Calculated properties

DFT-r2SCAN gives Cs2BeH4 (Pnma) a splitting of the top two valence bands of 0.00 eV.

r2SCAN+rVV10 gives SrFrSb (P4/nmm, tetragonal) a splitting of the top two valence bands of 0.00 eV.

r2SCAN+rVV10 predicts that ordered W<sub>0.5</sub>Mo<sub>0.5</sub>Se<sub>1.5</sub>S<sub>0.5</sub> (P-6m2, hexagonal) has a splitting of the top two valence bands of 0.00 eV.

r2SCAN+rVV10 predicts that InCaCsCl<sub>6</sub> (P312, trigonal) has a splitting of the top two valence bands of 0.00 eV.

DFT-r2SCAN predicts that HfNa<sub>2</sub>Ge<sub>2</sub>O<sub>7</sub> (P-1, triclinic) has a splitting of the top two valence bands of 0.04 eV.

r2SCAN+rVV10 predicts that YNd<sub>2</sub>K<sub>3</sub>Se<sub>6</sub> (C2/m, monoclinic) has a splitting of the top two valence bands of 0.00 eV.

DFT-r2SCAN gives Sm<sub>3</sub>Pm<sub>5</sub>N<sub>8</sub> (R-3m, rhombohedral) a splitting of the top two valence bands of 0.00 eV.

r2SCAN+rVV10 gives Cs3Pr2ErTe6 (C2/m) a splitting of the top two valence bands of 0.00 eV.

DFT-r2SCAN predicts that SrSiN2 (I-42d) has a splitting of the top two valence bands of 0.00 eV.

r2SCAN+rVV10 predicts that Cd<sub>2</sub>RbCs<sub>2</sub>Br<sub>7</sub> (I4/mmm, tetragonal) has a splitting of the top two valence bands of 0.00 eV.

DFT-r2SCAN predicts that VBiO<sub>4</sub> (C2/c, monoclinic) has a splitting of the top two valence bands of 0.38 eV.

DFT-r2SCAN gives K<sub>2</sub>FrF<sub>3</sub> (P-3m1, trigonal) a splitting of the top two valence bands of 0.01 eV.